Simulation summary

Calculations on CaNa6O4 (P6_3mc, #186) with r2SCAN yield an energy above the convex hull of 103 meV per atom, a crystal binding energy relative to isolated atoms of 3.40 eV/atom and a crystallographic density D_x of 2.52 g/cm3.

With r2SCAN, we obtain for Zn0.63In0.16Si0.11Sn0.1O1.29 glass (remark: a learned potential made the glass) a static relative permittivity of 12.460.

With r2SCAN and r2SCAN+rVV10, we obtain for AlBa2SbSe5 (Cmc2_1, #36) a largest electro-optic tensor element r_ij of 63.2 pm/V, a (n³r)_max of 1222 pm/V and a largest n³r divided by the dielectric constant along the field of 12.5 pm/V.

With r2SCAN, we obtain for Al3LaPd (I4mm, #107) a net magnetization of 0.00 μB/atom.

With r2SCAN, we obtain for ScIrCuIn (F-43m) an imaginary dielectric function ε_2 (interband only) at 0.5 eV of 62, an imaginary dielectric function ε_2 (interband only) at 0.75 eV of 34, an imaginary dielectric function ε_2 (interband only) at 1 eV of 19, an imaginary dielectric function ε_2 (interband only) at 1.25 eV of 7.9, an imaginary dielectric function ε_2 (interband only) at 1.5 eV of 11 and an imaginary dielectric function ε_2 (interband only) at 2 eV of 12.

Calculations on vanadium substituting for silicon paired with a carbon-site vacancy in 4H-CSi with HSE06 yield a charge-state transition level (1-/2-) referenced to the VBM of 2.54 eV and a charge-state transition level (1-/2-) under the CBM of 0.60 eV.

With r2SCAN, we obtain for CrO6TaTi (P4_2nm, #102) an enthalpy of formation of -3.00 eV/atom.

With r2SCAN, we obtain for CoFeNiZn (F-43m, #216) an enthalpy of formation of -0.16 eV/atom.

Calculations on BaGeMgS4 (P2_1/m, #11) with r2SCAN+rVV10 yield a single-crystal elastic constant C11 of 67.1 GPa, a single-crystal elastic constant C12 of 15.3 GPa, a single-crystal elastic constant C13 of 33.1 GPa, a single-crystal elastic constant C22 of 76.2 GPa, a single-crystal elastic constant C23 of 11.7 GPa and a single-crystal elastic constant C33 of 88.3 GPa.

Calculations on Al4CrRu5 (P4/mmm, #123) with r2SCAN yield a (ρλ)_max (worst transport axis) of 54.1 ×10⁻¹⁶ Ω m².

Calculations on AlGeKO4 (P6_3, #173) with r2SCAN yield an electric field gradient V_zz at K of -1.60 ×10²¹ V/m², a η_Q(K) of 0.00, an absolute value of the nuclear quadrupole coupling constant of potassium of 2.33 MHz, a position of the highest-frequency peak in the potassium NQR spectrum of 1.17 MHz, an electric field gradient V_zz at Al of 0.36 ×10²¹ V/m² and a η_Q(Al) of 0.00.

With rVV10, we obtain for Ga2Te3 (R-3m, #166) a mean atomic volume of 28.1 Å^3/atom.